Computed values

crystal & space group & theory & remark & result \\
\hline
CuMg$_{3}$Pd & Cmcm, no. 63 & DFT (r2SCAN) & - & volume of the unit cell 336.6 Å³; number of formula units Z 4 \\
La$_{2}$MoN$_{2}$O$_{2}$ & P-6m2, no. 187 & PET-OMat-S (machine-learned potential) & - & volume of the unit cell (7 atoms) 110.2 Å³; volume per atom 15.74 Å³ \\
Cl$_{6}$KLiW & Pmmm, no. 47 & r2SCAN+rVV10 & - & volume of the unit cell (Z = 1) 239.4 Å³ \\
AgPdZnSi2 & C2 & HSE12 & - & cell volume (Z = 2) 168.9 Å³ \\
wurtzite-stannite Cu$_{2}$MgS$_{4}$Si & - & revPBE & - & volume of the unit cell (16 atoms) 312.8 Å³; volume per atom 19.55 Å³ \\
SrCaCd4O6 & C2 & DFT (r2SCAN) & - & unit-cell volume 330.2 Å³; number of atoms in the cell 24 \\
SnTa & F-43m, no. 216 & DFT (LDA) & - & unit-cell volume 233.7 Å³; number of formula units Z 4 \\
Al$_{4}$Fe$_{3}$Re$_{2}$ & C2/m, no. 12 & DFT (r2SCAN) & - & cell volume 240.5 Å³; number of atoms in the cell 18 \\
Ge$_{3}$Sc$_{5}$ & P6$_{3}$/mcm, no. 193 & DFT (LDA) & - & unit cell volume 302.6 Å³; number of atoms in the cell 16; volume per atom 18.91 Å³ \\
B$_{2}$Cu$_{3}$Y & P6/mmm, no. 191 & r2SCAN-L & - & volume of the unit cell 72.30 Å³; number of atoms in the cell 6; volume per atom 12.05 Å³ \\
GeMoSi & C2/c, no. 15 & optB88-vdW & - & volume of the conventional unit cell (12 atoms) 180.0 Å³ \\
UAu2Si2 & P4/nmm & DFT-PBEsol & not the ground state & unit cell volume 181.7 Å³; number of atoms in the cell 10 \\
Al$_{6}$Si$_{5}$ & R-3c, no. 167 & TPSS & - & cell volume (hexagonal axes) 1265 Å³; number of formula units Z 6 \\
F$_{2}$NNa$_{4}$P & P3m1, no. 156 & DFT (LDA) & - & unit cell volume 119.2 Å³; number of formula units Z 1; volume per atom 14.90 Å³ \\
Au$_{2}$TaTi$_{3}$ & Amm2, no. 38 & MS-PBEl & - & volume of the unit cell 204.1 Å³; number of formula units Z 2 \\
AgAl$_{3}$Cu$_{2}$ & P-3m1, no. 164 & DFT-PBEsol & - & conventional cell volume (Z = 1) 84.46 Å³ \\